First-principles data

| Compound | Space group | Case | Theory | Calculated smallest direct gap [eV] |
|---|---|---|---|---|
| trigonal ZrAs2O6F2 | P-3m1, trigonal | at 2 GPa | r²SCAN0 | 6.957 |